Computed values

r2SCAN meta-GGA run on BiIrO6Y (#163) finished: minimum Ir–O interatomic distance = 1.94 Å, minimum Y–O interatomic distance = 2.24 Å, minimum Bi–O interatomic distance = 2.36 Å
r2SCAN+rVV10 run on C6H9GdO9 (P21) finished: minimum H–O interatomic distance = 0.98 Å, minimum H–C interatomic distance = 1.09 Å, minimum C–O interatomic distance = 1.25 Å, minimum Gd–O interatomic distance = 2.37 Å
r2SCAN meta-GGA run on BiCeF2Se2 (#166) finished: minimum Ce–F interatomic distance = 2.45 Å, minimum Bi–Se interatomic distance = 2.93 Å
r2SCAN+U run on Sr3NiRhO6 (R-3c) finished: minimum Rh–O interatomic distance = 2.00 Å, minimum Ni–O interatomic distance = 2.17 Å, minimum Sr–O interatomic distance = 2.48 Å
r2SCAN meta-GGA run on Pd2Pt5Ti2 (#12) finished: minimum Ti–Pt interatomic distance = 2.67 Å, minimum Ti–Pd interatomic distance = 2.71 Å, shortest Pt–Pt bond length = 2.73 Å
r2SCAN+U run on CsF8Sn2V (#2) finished: minimum V–F interatomic distance = 1.92 Å, minimum Sn–F interatomic distance = 2.03 Å, minimum Cs–F interatomic distance = 2.90 Å
r2SCAN+rVV10 run on C13H18N2O4 (P-1) finished: minimum H–O interatomic distance = 0.97 Å, minimum H–N interatomic distance = 1.02 Å, minimum C–H interatomic distance = 1.08 Å, minimum C–O interatomic distance = 1.26 Å, minimum C–N interatomic distance = 1.33 Å, shortest C–C bond length = 1.36 Å
r2SCAN meta-GGA run on Co2S6Ta9 (#189) finished: minimum Ta–S interatomic distance = 2.38 Å, minimum Co–Ta interatomic distance = 2.43 Å
r2SCAN+rVV10 run on K3S3SbSe (#161) finished: minimum Sb–S interatomic distance = 2.35 Å, minimum Sb–Se interatomic distance = 2.49 Å, minimum K–S interatomic distance = 3.12 Å
r2SCAN meta-GGA run on NbO4Ru (#109) finished: minimum Nb–O interatomic distance = 1.93 Å, minimum Ru–O interatomic distance = 1.95 Å
r2SCAN meta-GGA run on Li2HgInF8 (I-4m2) finished: minimum Li–F interatomic distance = 1.83 Å, minimum In–F interatomic distance = 2.06 Å, minimum Hg–F interatomic distance = 2.11 Å
r2SCAN+rVV10 run on LaAuBi (C2/m) finished: shortest Au–Au bond length = 2.74 Å, minimum Au–Bi interatomic distance = 2.87 Å, minimum La–Au interatomic distance = 3.23 Å